rhombohedral CsRhTe2 (R-3m) / HSE06 hybrid DFT / calculated band gap 1.16 eV